Simulation summary

Compound, Space group, Case, Theory, Remark, Result
CoInCl6 (cobalt indium chloride), C2, -, r2SCAN+U+rVV10, -, calculated minimum vertical gap between the valence and conduction bands 2.48 eV
SrHg2Ga2, P4/nmm, -2% biaxial strain in the (110) plane, r2SCAN, doubtful, average DOS within approximately ±0.2 eV of the Fermi level 0.326 states/eV per atom
lithium metagermanate (Li2GeO3), Cmc21, -, LDA, -, highest zone-center phonon frequency with LO-TO splitting 899 cm^-1
Zr3Mo/hafnium silicate gate stack, -, -, r2SCAN with HSE06 band edges, a learned potential made the glass; doubtful, hole Schottky barrier 4.837 eV